First-principles data

Q: What does r²SCAN give for NaPdSb [Cmcm]?
A: The net moment per formula unit is 0.00 μB.

Q: What does HISS give for Fe₃Ir [Pmmn] (remark: other calculations of this phase find no net moment)?
A: The net moment is 9.89 μB per formula unit.

Q: What does revPBE give for Cs2TlMnH6 [Fm-3m] (remark: another spin order may be lower)?
A: The magnetic moment is 3.92 μB/formula unit.

Q: What does r²SCAN+U give for MgMnF₅ [P2₁/c]?
A: The net magnetic moment is 0.00 μB/formula unit.

Task: estimate the PBE result for YRh₃C [Pm3̄m].
Answer: magnetic moment 0.00 μB per formula unit

Task: estimate the r²SCAN result for Fe₂C₂N₃H₃F₅ [C2/c].
Answer: total magnetic moment 0.00 μB/formula unit

Task: estimate the r²SCAN+rVV10 result for CaAl2Si2-type BaMg₂As₂.
Answer: net magnetic moment 0.00 μB per formula unit

Task: estimate the r²SCAN+D3 result for NbSe₃ [P2₁/m].
Answer: net magnetic moment 0.00 μB/formula unit